Calculated properties

r²SCAN+rVV10 predicts that a film of cubic Cs2TeBr6(100) on tetragonal Ba2OTe(001) has a work of separation of 0.172 J/m², a shortest distance across of 3.65 Å and an interface dipole of -0.400 eV.
r²SCAN+rVV10 gives a film of tetragonal Sn(110) on L12 Ni3Si(111), fit 2 a work of separation of 2.47 J/m², a shortest distance across of 2.46 Å and a contact potential of -0.596 eV.
r²SCAN + SOC predicts that electrons in the conduction band of ScLu3O6 [R-3, #148] has a Seebeck coefficient at 300 K (doping 1e+18 per cm³) of -401 μV/K, a Seebeck coefficient at 300 K (doping 1e+19 per cm³) of -211 μV/K, a Seebeck coefficient at 300 K (doping 1e+20 per cm³) of -68 μV/K and a Seebeck coefficient at 300 K (doping 1e+21 per cm³) of 1 μV/K.
r2SCAN gives Rh6MgSiSb3 [P-6m2, #187] an elastic constant (C11) of 213 GPa, an elastic constant (C12) of 180 GPa, an elastic constant (C13) of 134 GPa, an elastic constant (C33) of 232 GPa and an elastic constant (C44) of 61.6 GPa.
PBEsol+SOC gives Cu4YMg [F-43m, #216] (on the lattice of MgYCo4) a density of states within about 0.2 eV of the Fermi level of 0.455 states/eV per atom.
r2SCAN gives Cm4Rh3Cu [Pmm2, #25] a plasma frequency of 2.90 eV, a rms Fermi velocity of 3.45 ×10⁵ m/s, a resistivity times mean free path of 21.8 ×10⁻¹⁶ Ω m², a lowest plasma frequency of 2.59 eV, a highest plasma frequency of 3.27 eV and a resistivity times mean free path along best axis of 17.6 ×10⁻¹⁶ Ω m².
HSE06 predicts that Al3Ga2PN4 [R3m, #160] has a calculated band gap of 0.0 eV.
r2SCAN gives marcasite LiO2 [Pnnm, #58] (at 300 K) a lattice thermal conductivity within one 100 nm grain (a) of 4.2 W/(m K), a lattice thermal conductivity within one 100 nm grain (b) of 5.6 W/(m K) and a lattice thermal conductivity within one 100 nm grain (c) of 3.3 W/(m K).